First-principles data

hexagonal EuHgPb [P6_3mc, #186] | r²SCAN | net magnetization: 0.00 Bohr magnetons per atom
tetragonal Sc2VPd9 [P4/mmm, #123] | r²SCAN | B0: 167 GPa